Computed values

Formula	Space group	Case	Functional	Remark	Result
monoclinic Sr₂Pd₃Ga₉	C2/c	-	DFT-r2SCAN	-	mean Bader charge (Sr) 1.28 e; mean Bader charge (Pd) -0.90 e; mean Bader charge (Ga) 0.01 e
trigonal BaGeTeO₆	P312	-	DFT-r2SCAN	-	strongest infrared line 520 cm-1; strongest infrared line's intensity 2149 km/mol; total infrared intensity 5410 km/mol; highest polar longitudinal frequency 734 cm-1
(112) orthorhombic CaCuCd₂ surface	Cmcm	-	DFT-r2SCAN	-	surface energy 0.86 J/m²
Ta3Ti5	R32	-	DFT-r2SCAN	-	density of states within about 0.2 eV of the Fermi level 1.399 states/eV per atom
orthorhombic CsAlVF₆	Imma	-	r2SCAN+U	-	site moments (V) 2.27 μB
ordered zincblende SiGe	-	migration of the iron interstitial, neutral charge state, unpaired electrons: 2	RPA+ on HSE06's orbitals	The search reached its limit of time before it had tried every likely hop, so a lower path is likelier than usual	migration barrier (in all three dimensions) 0.75 eV
trigonal BaFeRhO₆	P312	-	r2SCAN+U shifted to the HSE06 gap	-	refractive index at 589 nm (across c) 3.08; refractive index at 589 nm (along c) 2.84
tetragonal Sr₃Sc₂O₅Se	P4/mmm	-	r2SCAN shifted to the HSE06 gap	-	onset of direct absorption at 1 per μm 4.49 eV; computed onset above band gap 0.27 eV; onset of direct absorption at 10 per μm 5.08 eV; direct absorption at 589 nm 0.00 per μm; efficiency of an ideal solar cell 0.5 μm thick by direct absorption 0.0 %
rhombohedral Ni₅CuGe₂	R3̄m	-	DFT-r2SCAN	-	formation energy -0.17 eV per atom
AgTi/a-ZrO₂ stack	-	-	r2SCAN with HSE06 band edges	a learned potential made the glass; doubtful	hole barrier 4.08 eV
BeHg3S2Te2	R3m	-	MACE-MPA-0 (machine-learned potential)	-	shear modulus (Hill average) 14.29 GPa; Young's modulus (Hill average) 38.85 GPa; elastic constant C11 63.23 GPa; elastic constant C12 32.46 GPa; elastic constant C13 33.19 GPa; elastic constant C33 96.32 GPa
monoclinic Ba₂C₂At	C2/c	-	r2SCAN+rVV10	-	width of hyperbolic range 1.02 eV; mean interband ε2 from 800 to 2500 nm 4.3